| Formula | Space group | Case | Theory | Result |
|---|---|---|---|---|
| Mg-Ti-Pt-Zn compound MgTiPt4Zn2 | P4/mmm | - | r2SCAN | D(EF) with spin-orbit interaction 0.34 per eV per atom; spin-orbit-corrected cohesive energy E_coh 4.52 eV/atom |
| BaRh2GeP | - | (100) surface slab, ~8 Å thick, outermost Rh replaced by Co | PBEsol | electron work function 3.76 eV |
| cobalt gallium oxide CoGa5O9 | P-1 | - | HSE06 | calculated minimum direct energy gap 4.24 eV |
| lutetium indium telluride LuInTe3 | Cmc21 | - | MACE-MPA-0+D3(BJ) (machine-learned potential) | lowest Γ-point phonon frequency excluding acoustic modes (imaginary reported as negative) 26.01 cm^-1 |